Calculated properties

Compound	Symmetry	System	Theory	Remark	Result
CsTl(SH)2	I4/m	-	r²SCAN+rVV10	-	splitting of the top two valence bands 0.04 eV
Hf3Ni2Zn	P4/mmm	-	r2SCAN meta-GGA	-	imaginary part of the interband dielectric function at 3 eV 11; imaginary part of the interband dielectric function at 5 eV 11
MgZr3Mn2	P4/mmm, No. 123	-	r2SCAN meta-GGA	-	minimum Zr–Mn interatomic distance 2.91 Å; distance between nearest magnesium atoms 3.07 Å
Co3Mn3V2O16	P1, No. 1	-	r²SCAN+U	-	number of electrons in occupied 2p states per O atom 4.8; VBM-referenced center of mass of the occupied O 2p partial DOS -3.17 eV
K3PuCl6	R-3, No. 148	-	r²SCAN+rVV10 shifted to the HSE06 gap	-	lowest photon energy with direct absorption coefficient α_dir ≥ 1 μm⁻¹ 6.12 eV; calculated offset of the absorption onset above the band gap 2.46 eV; lowest photon energy with direct absorption coefficient α_dir ≥ 10 μm⁻¹ 6.35 eV; direct absorption coefficient at 589 nm 0.00 per μm; ideal solar conversion efficiency of a 0.5 micron thick PV cell without phonon-assisted absorption 0.0 %
C4H12F4O2Se2Sn2	P-1	+1.2% uniaxial strain along [100]	HSE06+BSE	-	lowest direct exciton binding energy 1.673 eV; lowest bright exciton energy 3.384 eV; refractive index n at 589 nm with electron-hole interaction 1.922
Zr5TiZn4	P4/mmm	(100) surface, ending in TiZn4 over 5 Zr	r2SCAN meta-GGA	-	electron work function 3.87 eV
FeNi5	Cmmm, No. 65	-	HSE06 hybrid DFT	-	softest optical mode frequency at q = 0 (negative if unstable) -204.5 cm^-1
Ti3Mn2Si3	Cmcm, No. 63	-	r2SCAN meta-GGA	-	Ti 3d PDOS at E_F (states/eV/Ti atom) 0.99; Mn 3d PDOS at E_F (states/eV/Mn atom) 0.88; Si 3p PDOS at E_F (states/eV/Si atom) 0.14
LaSiO3F	P-62c, No. 190	-	r2SCAN meta-GGA	signs depend on the cell's orientation	r11 (ionic) -1.39 pm/V
CsRuH2F8	C2/m, No. 12	-	r2SCAN meta-GGA	-	minimum H–F interatomic distance 0.95 Å; minimum Ru–F interatomic distance 1.86 Å; minimum Cs–F interatomic distance 3.08 Å
Ni6Zn5Ga	P2/m, No. 10	-	r2SCAN meta-GGA	-	unscreened plasma frequency 6.12 eV; v_F,rms 7.68 ×10⁵ m/s; product of electrical resistivity ρ and carrier mean free path λ 10.6 ×10⁻¹⁶ Ω m²; ħω_p,min 5.16 eV; largest principal value of ω_p 7.69 eV; resistivity scaling figure of merit ρλ for the best axis 6.90 ×10⁻¹⁶ Ω m²
SrB2S4	I4/m	-	r2SCAN meta-GGA	-	electron eff. mass (ab plane) 0.47 m0; m_e* along c 0.56 m0
YBi2O4Cl	P4/mmm, No. 123	-	the study of doping limits (r²SCAN, against HSE06's band edges)	-	E_C − E_F at the n-type doping limit -0.77 eV; Fermi-level limit for hole doping, measured upward from the top of the valence band 0.94 eV
K2Ge(IO3)6	R-3, No. 148	O_i center	r²SCAN with HSE06 band edges	-	(+3/+2) charge transition level below the CBM 3.91 eV; (+2/+1) charge transition level below the CBM 3.50 eV; (+1/0) charge transition level above the VBM 1.56 eV; (+1/0) charge transition level below the CBM 2.97 eV
Rb2Na2CmO4	C2/m, No. 12	-	r2SCAN meta-GGA	-	energy above the hull (EAH) 4 meV per atom; cohesion energy 4.02 eV per atom; crystallographic density D_x 5.27 g/cc; total magnetization 0.00 μB per formula unit; heat of formation with spin-orbit effects included -1.957 eV per atom